Computed values

orthorhombic ZnSiN₂(100)/monoclinic Nb₂O₅(001) heterojunction
functional: r2SCAN+rVV10 with HSE06 band edges
valence offset (film less substrate): 1.59 eV
conduction offset (film less substrate): 2.37 eV

cubic IrP₃(110)/cubic Mg₂Sn(110) heterojunction
functional: r2SCAN+rVV10 with HSE06 band edges
valence offset (film less substrate): 0.20 eV
conduction offset (film less substrate): 0.85 eV

rhombohedral BaTiO₃(112̄0)/monoclinic LaVO₄(010) heterojunction
functional: r2SCAN+rVV10 with HSE06 band edges
valence offset (film less substrate): 0.96 eV
conduction offset (film less substrate): -0.50 eV

monoclinic AlNbO₄(110)/hexagonal MoTe₂(0001) heterojunction
functional: r2SCAN+rVV10 with HSE06 band edges
valence offset (film less substrate): -2.86 eV
conduction offset (film less substrate): 1.05 eV

tetragonal CuInS₂(110)/cubic AlP(110) heterojunction
functional: r2SCAN+rVV10 with HSE06 band edges
valence offset (film less substrate): 0.37 eV

P4mm PbTiO3(100) on Pm-3m BaSnO3(110)
functional: r2SCAN+rVV10 with HSE06 band edges
valence offset (film less substrate): 0.863 eV
conduction offset (film less substrate): 1.14 eV

cubic GaSb(110)/cubic La₂Zr₂O₇(110) heterojunction
functional: r2SCAN+rVV10 with HSE06 band edges
valence offset (film less substrate): 3.34 eV
conduction offset (film less substrate): -1.60 eV

I-42d SiO2(101) on C2/c SnNb2O6(001)
functional: r2SCAN+rVV10 with HSE06 band edges
valence offset (film less substrate): -2.92 eV
conduction offset (film less substrate): 2.43 eV

cubic LiH(100)/cubic BaF₂(110) heterojunction
functional: r2SCAN+rVV10 with HSE06 band edges
valence offset (film less substrate): 4.21 eV
conduction offset (film less substrate): -0.67 eV

trigonal SrMg₂Sb₂(0001)/cubic SrTiO₃(100) heterojunction
functional: r2SCAN+rVV10 with HSE06 band edges
valence offset (film less substrate): 3.22 eV
conduction offset (film less substrate): 1.18 eV

hexagonal LiNbO₂(0001)/orthorhombic Ca₂Si(100) heterojunction
functional: r2SCAN+rVV10 with HSE06 band edges
valence offset (film less substrate): -1.47 eV
conduction offset (film less substrate): 0.215 eV

cubic Cu₃TaTe₄(110)/cubic AlSb(110) heterojunction
functional: r2SCAN+rVV10 with HSE06 band edges
valence offset (film less substrate): -0.204 eV
conduction offset (film less substrate): -0.125 eV

monoclinic Ga₂O₃(100)/triclinic Nb₂Se₉(010) heterojunction
functional: r2SCAN+rVV10 with HSE06 band edges
valence offset (film less substrate): -1.88 eV
conduction offset (film less substrate): 0.795 eV

orthorhombic AlGaN₂(100) [wurtzite (11-20)]/HfO₂(010) (Pbca) heterojunction
functional: r2SCAN+rVV10 with HSE06 band edges
valence offset (film less substrate): 1.24 eV
conduction offset (film less substrate): -0.38 eV

Pnma LaAsTe(100) on P63mc ZnO(10-10)
functional: r2SCAN+rVV10 with HSE06 band edges
valence offset (film less substrate): 2.46 eV
conduction offset (film less substrate): 0.395 eV

cubic SrO(100)/orthorhombic CaPtO₃(110) heterojunction
functional: r2SCAN+rVV10 with HSE06 band edges
valence offset (film less substrate): 0.368 eV
conduction offset (film less substrate): 2.03 eV